Computed values

orthorhombic Ir5Fe2V in Fmm2
functional: r2SCAN
remark: metallic, and in good metals electrons carry most of the heat
Pugh's ratio B/G: 2.24
v_l: 5.16 km s⁻¹
speed of sound (transverse waves): 2.73 km s⁻¹
average sound speed v_avg: 3.05 km s⁻¹
Debye temperature T_D: 381 K
minimum phonon thermal conductivity: 1.0 W/m-K